Computed values

| crystal | symmetry | method | remark | result |
|---|---|---|---|---|
| Fe2Pt3 | Fdd2 | GGA-PBEsol | without LO-TO splitting | highest optical phonon frequency at Γ 232 cm-1 |
| C32H28Br2CuN4 | P-1 | r2SCAN+rVV10 | - | hull distance 183 meV per atom; E_coh 5.09 eV/atom; mass per unit volume 1.74 g/cm^3 |
| CaLaPS | R3m, no. 160 | r2SCAN+rVV10 | - | root-mean-square displacement of calcium along the c axis at 298 K 0.087 Å; root-mean-square displacement of calcium perpendicular to the c axis at 298 K 0.094 Å; root-mean-square displacement of lanthanum along the c axis at 298 K 0.085 Å; root-mean-square displacement of lanthanum perpendicular to the c axis at 298 K 0.077 Å; root-mean-square displacement of phosphorus along the c axis at 298 K 0.087 Å; root-mean-square displacement of phosphorus perpendicular to the c axis at 298 K 0.082 Å |
| Sr2SeS | R3m | r2SCAN+rVV10 shifted to the HSE06 gap | - | zero-frequency electronic refractive index 2.13; high-frequency relative permittivity 4.54; refractive index at 589 nm 2.22; birefringence Δn at long wavelengths 0.057; Δn at 589 nm 0.071; V-number 16 |
| RaFe2(P2O7)2 | P-1, no. 2 | r2SCAN+U | - | average spin moment per Fe atom including induced moments 5 Bohr magnetons |
| Hf2N2S | P-3m1 | r2SCAN meta-GGA | - | absolute value of eQV_zz/h at the nitrogen nucleus 0.331 MHz; N NQR frequency ν_NQR (highest line) 0.248 MHz; V_zz at the S nucleus 2.65 ×10²¹ V/m²; (V_xx − V_yy)/V_zz at the S site 0.00; absolute value of eQV_zz/h at the sulfur nucleus 4.45 MHz; S NQR frequency ν_NQR (highest line) 2.23 MHz |
| KCo(CO3)(PO4) | P-1 | r2SCAN+U | - | hull distance 55 meV per atom; mass per unit volume 3.13 g/cm^3 |
| CsTbP4O12 | P21, no. 4 | r2SCAN meta-GGA | - | electron effective mass 0.56 m_0 |